DFT results

* Ca3Hg3As2Sb (P-62m): MACE-MPA-0 (machine-learned potential) unit cell volume 237.4 Å³, number of formula units Z 1
* MnRhO4 (P21): r²SCAN+D3(BJ) (remark: doubtful) unit cell volume 133.6 Å³, number of formula units Z 2, volume per atom 11.14 Å³
* Ni8Sr2Cs3Ge8 (P4/mmm, No. 123): r²SCAN+rVV10 unit cell volume 489.9 Å³, number of formula units Z 1, volume per atom 23.33 Å³
* rocksalt EuTe (Fm-3m, No. 225): DFT-PBE unit cell volume 279.5 Å³, number of atoms in the cell 8, volume per atom 34.94 Å³
* CuNi2Co (P2/m, No. 10): EAM (force field) unit cell volume (Z = 1) 44.67 Å³
* Li2VO3(OH) (P21): r²SCAN+rVV10 unit cell volume 324.2 Å³, number of formula units Z 4
* PdNiGe2 (P21/m, No. 11): SevenNet-0 (machine-learned potential) unit cell volume 120.5 Å³, number of formula units Z 2, volume per atom 15.06 Å³
* Ga2Nb6C (P4/mmm, No. 123): HSE12s unit cell volume (Z = 1) 144.0 Å³, volume per atom 16.00 Å³
* Hf3CN2 (P-3m1, No. 164): DFT-PBEsol unit cell volume 139.6 Å³, number of atoms in the cell 12
* Ag2AsGaO4 (P-3m1, No. 164): DFT-HSE06 unit cell volume (8 atoms) 104.9 Å³
* LiFeBa2 (R3m, No. 160): MACE-MPA-0 (machine-learned potential) unit cell volume (hexagonal axes, 12 atoms) 472.4 Å³
* ZnRu16V8Ge7 (Fm-3m, No. 225): DFT-r2SCAN unit cell volume 1708 Å³, number of atoms in the cell 128, volume per atom 13.34 Å³
* Zn3ScB (Pm-3m, No. 221): PET-MAD-S 1.6 (machine-learned potential) unit cell volume (5 atoms) 72.52 Å³
* gamma-AlTi: PET-OMat-S (machine-learned potential) unit cell volume 32.46 Å³, number of formula units Z 1
* RhCoLaSi2 (I-4m2, No. 119): DFT-r2SCAN unit cell volume (Z = 2) 170.8 Å³, volume per atom 17.08 Å³
* SnTi3O7 (P21/m, No. 11): r²SCANh unit cell volume 261.8 Å³, number of formula units Z 2, volume per atom 11.90 Å³